Calculated properties

crystal & symmetry & method & net magnetization [T] \\
\hline
Li2SrPuBr8 & P-1, No. 2 & r2SCAN+U & 0.12 \\